r²SCAN+DMFT at 600 K with a fixed double counting, paramagnetic, with an assumed rate for phonons predicts that Fe<sub>3</sub>Al (No. 139) (double counting: fixed, bands: r2scan, kelvin: 600) has an electrical resistivity at 600 K from dynamical mean-field theory of 171 μΩ cm and a Seebeck coefficient S of the paramagnetic phase at T = 600 K from DMFT of -14 μV/K.

r²SCAN+DMFT at 600 K with a fixed double counting, paramagnetic, with an assumed rate for phonons predicts that L12 FePd<sub>3</sub> (double counting: fixed, bands: r2scan, kelvin: 600) has an electrical resistivity at 600 K from dynamical mean-field theory of 89 μΩ cm.

r²SCAN+DMFT at 600 K, paramagnetic, with an assumed rate for phonons predicts that LaCoN<sub>2</sub> (No. 122) (double counting: following, bands: r2scan, kelvin: 600) (remark: with mostly assumed scattering) has an electrical resistivity at 600 K from dynamical mean-field theory of 211 μΩ cm and a S (DMFT, 600 K) of -15 μV/K.

r²SCAN+DMFT at 600 K with a fixed double counting, paramagnetic, with an assumed rate for phonons predicts that Hf<sub>2</sub>NbMn<sub>3</sub> (No. 38) has an electrical resistivity at 600 K from dynamical mean-field theory of 119 μΩ cm.